First-principles data

Q: What does r2SCAN+U give for Sr4ZnFe3O12 (Im-3m)?
A: The wavelength (dip in reflectance) is 600 nm and the reflectance (dip in reflectance) is 22 %.

Q: What does PET-OMAD-S (machine-learned potential) give for zinc-blende BeSe?
A: The mean lattice thermal conductivity at 300 K is 110.0 W/(m K) and the mean lattice thermal conductivity at 300 K with a single isotope of each element is 241.0 W/(m K).

Q: What does r2SCAN+rVV10 give for La4Ge3 (I-43d)?
A: The density is 6.29 g/cm³, the cohesive energy is 5.14 eV/atom and the states at Fermi level is 0.028 per eV per atom.

Task: estimate the vdW-DF-cx result for cubic perovskite SrGeO3.
Answer: formation energy -2.4 eV per atom